Calculated properties

Q: What does GGA-PBEsol give for SnFe₃ in P6₃/mmc, #194?
A: The cell volume V is 105.5 Å³ and the number of formula units Z is 2.